Q: What does r2SCAN meta-GGA give for hexagonal CaAu2 (space group P6/mmm)?
A: The reflectance dip wavelength is 410 nm and the reflectance at the dip is 35 %.

Task: estimate the r2SCAN meta-GGA result for tetragonal WPd2Cu (space group P4/mmm) (remark: metallic, and in good metals electrons carry most of the heat).
Answer: B/G 2.34, longitudinal sound velocity 4.99 km s⁻¹, transverse sound velocity 2.61 km s⁻¹, mean sound speed 2.92 km s⁻¹, characteristic Debye temperature Θ 359 K and minimum lattice contribution to the thermal conductivity 0.97 W/m·K

Task: estimate the r2SCAN meta-GGA result for the 119Sn Mössbauer spectrum of Mg3InSn4 (space group P4/mmm).
Answer: δIS (Sn, rel. to CaSnO3 or SnO2) 2.58 mm/s, quadrupole splitting (QS) at the Sn site 0.68 mm/s, EFG Vzz (Sn) -7.97 ×10²¹ V/m² and asymmetry parameter of the electric field gradient at Sn 0.46

Task: estimate the r²SCAN with HSE06 band edges result for K on Ba's site in Ba2Ca(BO3)2 (space group C2/m) (remark: further charges may be stable).
Answer: emission linewidth at 300 K for electron capture by the 0 charge state 0.73 eV

Task: estimate the r2SCAN meta-GGA result for tetragonal BaMg2PtGe (space group I4mm).
Answer: formation energy from the elements -0.7 eV/atom

Task: estimate the r²SCAN with HSE06's shift result for a-Ti22.6Hf6.5Y5.1O65.8 (remark: a learned potential made the glass).
Answer: calculated E_Tauc 4.214 eV and refractive index at a wavelength of 633 nm 2.300

Q: What does HSE06 hybrid DFT give for the (001) surface of Sc5Co2 (space group C2/c) (15.8 Å film) (remark: doubtful: it includes the strain energy of another functional's geometry)?
A: The E_surf is 1.4 J m-2.

Task: estimate the r2SCAN meta-GGA result for rhombohedral Sc2Fe3Co (space group R-3m).
Answer: max. atomic moment 2.62 Bohr magnetons, saturation magnetization 0.91 T, spin polarization ratio at the Fermi energy (absolute value) 19 % and lowest energy among non-FM spin configurations, referenced to FM 202 meV per magnetic atom

Task: estimate the r2SCAN meta-GGA result for rhombohedral BaSr2In9 (space group R-3m).
Answer: formation energy from the elements -0.4 eV/atom

Q: What does r²SCAN+rVV10 give for gamma′-GaSe (at 600 kelvin)?
A: The median phonon group velocity (heat-carrying modes, minimum-κ direction) is 1.1 km s⁻¹ and the median relaxation time of heat-carrying phonons along the lowest-κ direction is 46 ps.

Task: estimate the r2SCAN meta-GGA result for monoclinic KYb(CO3)2 (space group C2/c).
Answer: energy above hull (E_hull) 0.0 meV atom⁻¹, atomisation energy per atom 5.71 eV/atom, ρ_calc 4.35 g/cm³ and SOC-corrected formation energy -2.208 eV/atom

Q: What does r2SCAN meta-GGA give for tetragonal ScMg2Pd9 (space group P4/mmm) (remark: metallic, and in good metals electrons carry most of the heat)?
A: The B/G is 3.31, the longitudinal sound velocity is 4.67 km s⁻¹, the transverse sound velocity is 2.17 km s⁻¹, the mean sound speed is 2.44 km s⁻¹, the characteristic Debye temperature Θ is 292 K and the minimum lattice contribution to the thermal conductivity is 0.81 W/m·K.

Q: What does r2SCAN meta-GGA give for Y2Fe2Ni15 (space group R-3m)?
A: The shear elastic modulus is 87 GPa and the elastic modulus (E) is 223 GPa.

Task: estimate the r²SCAN-L result for the (001) surface of CaAlF6 (space group Fm-3m) (12.1 Å film).
Answer: density of states within about 0.2 eV of the Fermi energy 1.564 states/eV per atom

Task: estimate the r²SCAN+rVV10 result for Ca5Te4Se (space group Immm).
Answer: constant-volume specific heat capacity at 298 K 0.304 J/g·K

Q: What does HSE06 with spin–orbit coupling give for free holes in tetragonal La2Cu2O2TeSe (space group P4mm)?
A: The thermopower S with 1e+18 carriers/cm³ at 900 K is 633 uV/K, the thermopower S with 1e+19 carriers/cm³ at 900 K is 436 uV/K, the thermopower S with 1e+20 carriers/cm³ at 900 K is 249 uV/K and the thermopower S with 1e+21 carriers/cm³ at 900 K is 112 uV/K.